DFT results

RPBE against the same structure run on cubic perovskite cesium zinc trifluoride, compare: structure finished: ΔE (RPBE) relative to the lower-lying structure in the trial report = 76 meV per atom
RPBE against the same structure run on BaF2 (barium fluoride) (#129), compare: structure finished: ΔE (RPBE) relative to the lower-lying structure in the trial report = 83 meV per atom